Simulation summary

According to r2SCAN+rVV10, a (001)-oriented Cs2 Cu4 O3 surface (C2/m) has a γ_surf of 0.26 J m-2.
According to r2SCAN+rVV10, Li2ZrN2 (lithium zirconium nitride) (P-3m1) has a calculated lowest direct bandgap of 2.79 eV.